W3ReN8 (tungsten rhenium nitride) in P-6m2, no. 187 | DFT-r2SCAN | net magnetic moment 0.00 μB per formula unit
Br2 C1 Y2 in R-3m, no. 166 | r²SCAN+rVV10 | net magnetic moment 0.00 μB per formula unit
CsLuZnS3 (cesium lutetium zinc sulfide) in Cmcm, no. 63 | DFT-r2SCAN | net magnetic moment 0.00 μB per formula unit
O5 Pt1 Rb2 Te1 in Cmcm, no. 63 | DFT-r2SCAN | net magnetic moment 0.00 μB per formula unit
La3Cu3O7 in Cm | DFT-r2SCAN (remark: the magnetic order is undecided) | net magnetic moment 2.00 μB per formula unit
inverse spinel NiFe2O4 in Imma, no. 74 | DFT-PBE | net magnetic moment 1.97 μB per formula unit
Mn-Co-Sn compound MnCo2Sn in I4/mmm, no. 139 | DFT-PBEsol (remark: not the ground state) | net magnetic moment 0.00 μB per formula unit
NaCl-type ScSe | r²SCAN+rVV10 | net magnetic moment 0.00 μB per formula unit
Li6ZnTe4 in P63mc | r²SCAN+rVV10 | net magnetic moment 0.00 μB per formula unit
La2InTe (lanthanum indium telluride) in Cmcm, no. 63 | r²SCAN+rVV10 | net magnetic moment 0.00 μB per formula unit
YBi2O4Cl in P4/mmm | DFT-r2SCAN | net magnetic moment 0.00 μB per formula unit
NpP (neptunium phosphide) in P6_3/mmc, no. 194 | DFT-PBEsol (remark: another spin order may be lower) | net magnetic moment 3.67 μB per formula unit
Cs4Au3F13 (cesium gold fluoride) in C2, no. 5 | DFT-r2SCAN | net magnetic moment 0.00 μB per formula unit
Mn3Ge in Pm-3m | revTPSS (remark: other calculations of this phase find no net moment) | net magnetic moment 5.80 μB per formula unit
Sr2FeVO6 (strontium iron vanadium oxide) in P4/mmm, no. 123 | DFT-r2SCAN (remark: other calculations of this phase find no net moment) | net magnetic moment 3.93 μB per formula unit
Ra2ErMoO6 (radium erbium molybdenum oxide) in Fm-3m, no. 225 | DFT-PBEsol (remark: another spin order may be lower) | net magnetic moment 2.10 μB per formula unit
FeCo3Ge (iron cobalt germanide) in Cmcm, no. 63 | vdW-DF2 | net magnetic moment 6.43 μB per formula unit
full-Heusler Ru2TiSi | DFT-PBE | net magnetic moment 0.00 μB per formula unit
Ca1 Co8 Nb8 O48 Sr15 in Cm, no. 8 | r²SCAN+U | net magnetic moment 0.00 μB per formula unit
Mn2 O6 Si1 Sn1 in I-42d, no. 122 | r²SCAN+U+rVV10 | net magnetic moment 0.00 μB per formula unit
Li3Mn2In3O8 (lithium manganese indium oxide) in P-4m2, no. 115 | r²SCAN+U | net magnetic moment 0.00 μB per formula unit
Ba4PuS6 (barium plutonium sulfide) in R-3c, no. 167 | r²SCAN+rVV10 | net magnetic moment 0.00 μB per formula unit
Cu2 F5 Fe1 O1 in P3_1, no. 144 | PBE+U (remark: another spin order may be lower) | net magnetic moment 3.00 μB per formula unit
Ti-Fe-Ga compound TiFe2Ga in Fm-3m, no. 225 | DFT (LDA) | net magnetic moment 0.78 μB per formula unit